formula & space group & theory & remark & result \\
\hline
ScInSnF6 & P3 & rVV10 & - & cell volume (Z = 1) 153.5 Å³; volume per atom 17.05 Å³ \\
Ag$_{4}$Ge$_{2}$S$_{2}$Te$_{3}$Se & P1, triclinic & LDA & - & cell volume 306.4 Å³; number of formula units Z 1 \\
Rb$_{2}$CdCl$_{2}$Br$_{2}$ & I4/mmm, tetragonal & MS1 & - & cell volume 484.0 Å³; number of formula units Z 2 \\
Fe3Co2 & Fmmm & EAM (force field) & - & cell volume (20 atoms) 229.0 Å³; volume per atom 11.45 Å³ \\
SrIn$_{2}$ & P6/mmm, hexagonal & r²SCAN & doubtful: it relaxed to a cell whose proportions differ from the given one's by over 8% & cell volume (3 atoms) 92.94 Å³; volume per atom 30.98 Å³ \\
C$_{16}$H$_{6}$O$_{8}$Zn$_{2}$ & C2/c, monoclinic & r2SCAN+rVV10 & - & cell volume (Z = 4) 1463 Å³; volume per atom 11.43 Å³ \\
Cs$_{3}$Mo$_{2}$Cl$_{9}$ & R3m, rhombohedral & r2SCAN+U & - & cell volume (hexagonal axes, 42 atoms) 1292 Å³; volume per atom 30.77 Å³ \\
YTaO$_{4}$ & P$\bar{4}$m2, tetragonal & r²SCAN & - & cell volume (Z = 1) 68.34 Å³ \\
SrZnSiO$_{4}$ & Cc, monoclinic & PBE & - & cell volume 391.7 Å³; number of atoms in the cell 28 \\
NdPd2Sn2 & I4/mmm, #139 & r²SCAN & doubtful: the cell isn't fully relaxed & cell volume (Z = 2) 228.9 Å³; volume per atom 22.89 Å³ \\
Ga2AlS4 & R-3m & r2SCAN+rVV10 & - & cell volume (hexagonal axes) 856.8 Å³; number of formula units Z 6 \\
Ta$_{2}$CrCu & Fm$\bar{3}$m, cubic & r²SCAN & - & cell volume 237.1 Å³; number of atoms in the cell 16 \\
Na$_{3}$TmBi$_{2}$Se$_{6}$ & C2/m, monoclinic & r2SCAN+rVV10 & - & cell volume 617.8 Å³; number of formula units Z 2 \\
Lu2ScAlO6 & C2/m & r²SCAN & - & cell volume 221.2 Å³; number of atoms in the cell 20 \\
TiMo3C2P2 & P3m1 & HSE06 & - & cell volume (Z = 1) 98.46 Å³ \\
Sr$_{2}$PbO$_{4}$ & Pbam, orthorhombic & HSE06 & - & cell volume 217.7 Å³; number of atoms in the cell 14 \\